O_i in Sr2Sc2(B2O5)(BO3)2 (space group P-1) was studied in HSE06 (remark: further charges may be stable), where its ε(0/2-) − E_v equals 2.36 eV and its E_c − ε(0/2-) equals 4.10 eV. V_Ga in LaGaTe2 (space group P21/m) was studied in r²SCAN+rVV10 with HSE06 band edges, where its ε(0/-) − E_v equals 0.01 eV and its E_c − ε(0/-) equals 1.52 eV. Mo_V in AlVO4 (space group P-1) (2i site at (0.48, 0.2, 0.38)) was studied in HSE06 (remark: further charges may be stable), where its ε(+/0) − E_v equals 3.69 eV and its E_c − ε(+/0) equals 1.03 eV. Within r²SCAN with HSE06 band edges, N on Ga's site in GaAlN2 (space group I-42d) (remark: further charges may be stable) is found to have an ε(2+/+) − E_v of 0.99 eV, an E_c − ε(2+/+) of 3.24 eV, an ε(+/0) − E_v of 2.17 eV, an E_c − ε(+/0) of 2.06 eV, an ε(0/-) − E_v of 2.44 eV and an E_c − ε(0/-) of 1.79 eV. Within r²SCAN with HSE06 band edges, F_O in Ba2TiSnO6 (space group Fm-3m) (remark: further charges may be stable) is found to have an ε(+/0) − E_v of 3.61 eV and an E_c − ε(+/0) of 0.87 eV. Within r²SCAN with HSE06 band edges, N_Se in CuBSe2 (space group Pna21) (4a position with (x, y, z) = (0.06, 0.6, 0.66)) is found to have an ε(0/-) − E_v of 0.07 eV and an E_c − ε(0/-) of 2.54 eV. Within HSE06, V_Hf in ordered Hf0.5Zr0.5O2 (space group P21) (remark: further charges may be stable) is found to have an ε(2+/+) − E_v of 0.17 eV, an E_c − ε(2+/+) of 5.56 eV, an ε(+/0) − E_v of 1.17 eV, an E_c − ε(+/0) of 4.56 eV, an ε(0/-) − E_v of 1.68 eV and an E_c − ε(0/-) of 4.06 eV. Within r²SCAN+rVV10 with HSE06 band edges, H_i in Cd3Te2Se (space group Cc) is found to have an ε(+/-) − E_v of 1.19 eV and an E_c − ε(+/-) of 0.28 eV. F_Se in ordered CdSe0.5S0.5 (space group P-4m2) was studied in r²SCAN+rVV10 with HSE06 band edges (remark: further charges may be stable), where its ε(+/-) − E_v equals 1.68 eV and its E_c − ε(+/-) equals 0.08 eV. Within DD-RSH-CAM, Al_Hf in orthorhombic-I HfO2 (space group Pbca) is found to have an ε(3+/+) − E_v of 1.32 eV, an E_c − ε(3+/+) of 5.67 eV, an ε(+/-) − E_v of 2.27 eV and an E_c − ε(+/-) of 4.72 eV. Within HSE06, interstitial O in Al4GeO8 (space group C2/m) is found to have an ε(+/0) − E_v of 1.32 eV, an E_c − ε(+/0) of 4.62 eV, an ε(0/-) − E_v of 2.63 eV, an E_c − ε(0/-) of 3.32 eV, an ε(-/2-) − E_v of 2.95 eV and an E_c − ε(-/2-) of 2.99 eV. Within r²SCAN with HSE06 band edges, Fe_Y in YBiO3 (space group R3c) (remark: further charges may be stable) is found to have an ε(2-/3-) − E_v of 3.69 eV and an E_c − ε(2-/3-) of 0.61 eV. La_Mg in LaMg3Bi3 (space group R-3) was studied in r²SCAN+rVV10 with HSE06 band edges, where its ε(+/0) − E_v equals 0.70 eV and its E_c − ε(+/0) equals 0.34 eV. Interstitial O in Bi6SeO12 (space group R-3) was studied in DD-RSH-CAM, where its ε(2+/+) − E_v equals 0.93 eV, its E_c − ε(2+/+) equals 2.68 eV, its ε(-/2-) − E_v equals 2.35 eV and its E_c − ε(-/2-) equals 1.26 eV. S on O's site in Ag2W2O7 (space group P-1) (site 2i at 0.17 0.51 0.7) was studied in HSE06 (remark: further charges may be stable), where its ε(2+/0) − E_v equals 0.48 eV and its E_c − ε(2+/0) equals 2.38 eV. Ge_In in In2GeSe (space group I-42d) was studied in r²SCAN+rVV10 with HSE06 band edges, where its ε(+/0) − E_v equals 0.48 eV and its E_c − ε(+/0) equals 0.00 eV. C_Al in Al4CO4 (space group Cmc21) (Wyck. 8b, frac. coords. 0.23 0.34 0.79) was studied in r²SCAN with HSE06 band edges, where its ε(+/0) − E_v equals 2.79 eV, its E_c − ε(+/0) equals 2.40 eV, its ε(0/-) − E_v equals 3.09 eV, its E_c − ε(0/-) equals 2.10 eV, its ε(-/2-) − E_v equals 4.86 eV and its E_c − ε(-/2-) equals 0.32 eV. Within DD-RSH-CAM, V_Cl in Cs5Nb2S4Cl9 (space group Immm) (Wyckoff 8l, x/a = 0, y/b = 0.25, z/c = 0.13) is found to have an ε(+/0) − E_v of 1.51 eV, an E_c − ε(+/0) of 2.65 eV, an ε(0/-) − E_v of 2.76 eV, an E_c − ε(0/-) of 1.39 eV, an ε(-/2-) − E_v of 4.03 eV and an E_c − ε(-/2-) of 0.13 eV. Interstitial O in CaAs2O6 (space group P-31m) was studied in r²SCAN with HSE06 band edges (remark: further charges may be stable), where its ε(0/2-) − E_v equals 4.69 eV and its E_c − ε(0/2-) equals 1.02 eV. Interstitial S in InPS4 (space group I-4) was studied in r²SCAN with HSE06 band edges, where its ε(2+/+) − E_v equals 0.69 eV, its E_c − ε(2+/+) equals 2.81 eV, its ε(+/0) − E_v equals 0.78 eV, its E_c − ε(+/0) equals 2.71 eV, its ε(0/2-) − E_v equals 2.89 eV and its E_c − ε(0/2-) equals 0.61 eV. N_O in karrooite (MgTi2O5) (space group Cmcm) (8f site at (0, 0.31, 0.06)) was studied in r²SCAN with HSE06 band edges, where its ε(3+/2+) − E_v equals 1.70 eV and its E_c − ε(3+/2+) equals 2.78 eV. The O_As–V_As center in zinc-blende AlAs was studied in HSE06 (remark: the host may rearrange around O_As–v_As(+1); the host may rearrange around O_As–v_As(0); O_As–v_As can rearrange into a lower defect), where its ε(+/0) − E_v equals 0.84 eV and its E_c − ε(+/0) equals 1.25 eV. O_i in cuspidine-type Pr4Ga2O9 was studied in HSE06 (remark: 4f levels left out), where its ε(2+/0) − E_v equals 0.97 eV, its E_c − ε(2+/0) equals 4.19 eV, its ε(0/2-) − E_v equals 2.31 eV and its E_c − ε(0/2-) equals 2.84 eV. Within r²SCAN+rVV10 with HSE06 band edges, Zr_Sc in YSc2In3Se6 (space group C2/m) is found to have an ε(+/0) − E_v of 0.30 eV and an E_c − ε(+/0) of 0.43 eV. Sn_Ga in amorphous Ga–O (40 at.% Ga and 60 at.% O) (mean value for the sites sampled) was studied in HSE06 (remark: this method failed its lab check; a learned potential made the glass), where its ε(0/-) − E_v equals 3.05 eV, its E_c − ε(0/-) equals 0.68 eV, its ε(+/-) − E_v equals 3.51 eV and its E_c − ε(+/-) equals 0.24 eV. Cl on O's site next to a vacancy of Al in alpha-Al2O3 (space group R-3c) was studied in PBE0 (remark: Cl_O–v_Al(+3) can rearrange into a lower defect; Cl_O–v_Al(+2) can rearrange into a lower defect; Cl_O–v_Al can rearrange into a lower defect), where its ε(3+/2+) − E_v equals 0.82 eV. H_i in LaZnSbO (space group P4/nmm) was studied in HSE06, where its ε(+/-) − E_v equals 0.25 eV and its E_c − ε(+/-) equals 0.33 eV. Te_As in AuGeAs (space group C2) was studied in HSE06, where its ε(+/0) − E_v equals 0.45 eV and its E_c − ε(+/0) equals 0.00 eV. Within r²SCAN with HSE06 band edges, Sb on Sn's site in Al2Sn(BO3)2F2 (space group I41/amd) (remark: further charges may be stable) is found to have an ε(+/0) − E_v of 3.43 eV, an E_c − ε(+/0) of 1.90 eV, an ε(0/-) − E_v of 3.78 eV, an E_c − ε(0/-) of 1.55 eV, an ε(-/2-) − E_v of 4.39 eV and an E_c − ε(-/2-) of 0.94 eV. Within r²SCAN+rVV10 with HSE06 band edges, La on Hg's site in Ag2HgSnSe4 (space group Pmn21) is found to have an ε(+/0) − E_v of 0.43 eV and an E_c − ε(+/0) of 0.01 eV. Within DD-RSH-CAM, N_i in wurtzite-derived Mg2PN3 is found to have an ε(0/-) − E_v of 2.86 eV, an E_c − ε(0/-) of 3.16 eV, an ε(-/3-) − E_v of 5.23 eV and an E_c − ε(-/3-) of 0.79 eV. Ho_Cd in CdGaON (space group Pca21) was studied in HSE06 (remark: 4f levels left out), where its ε(+/0) − E_v equals 1.63 eV and its E_c − ε(+/0) equals 0.02 eV.